## AlSe (C2/m)
SevenNet-l3i5+D3(BJ) (machine-learned potential) results
cell volume V (8 atoms): 201.1 Å³